DFT results

DFT-r2SCAN gives Ag1 K1 Se1 in P4/nmm a bulk modulus B of 30 GPa.
DFT-r2SCAN predicts that Gd2 Ir1 O6 in P2₁2₁2₁ has an averaged Gd self-IFC of 191 N/m, an averaged Ir self-IFC of 741 N/m and an averaged O self-IFC of 199 N/m.